DFT results

Q: What does r2SCAN+rVV10 give for WMo2Te2S4 [P3m1]?
A: The cell volume per atom is 20.9 Å³/atom.

Task: estimate the DFT-r2SCAN result for Cu2MnSiSe4 [I-42m] (-0.8% biaxial strain in the (001) plane).
Answer: net magnetic moment μ 0.62 Bohr magnetons per atom